We ran r²SCAN+rVV10 shifted to the HSE06 gap on Tl2Np2ZrSe6 (C2/m) and found that its computed blueshift of the absorption onset from the bandgap is 0.54 eV, its photon energy hν at the 10 per micron onset of direct absorption is 1.71 eV, its α_direct at λ = 589 nm is 32 per μm and its photovoltaic efficiency limit of a 0.5 μm film from direct optical transitions is 17.6 %.